tetragonal SrAg$_5$In (No. 119) was studied in HSE12s, where its near-Fermi-level density of states (DOS, window half-width ≈ 0.2 eV) equals 0.300 states/eV per atom.

Within r2SCAN+rVV10, amorphous zirconium hafnium lanthanum oxide (Zr$_{0.6}$Hf$_{0.32}$La$_{0.08}$O$_{1.96}$) (remark: a learned potential made the glass) is found to have a mass density ρ$_m$ of 6.843 g/cc, an elastic modulus of 135.909 GPa, a mean cation coordination number of 6.555, an average distance between bonded atoms of 2.157 Å and a formation energy per atom (E$_{form}$) of -3.702 eV atom⁻¹.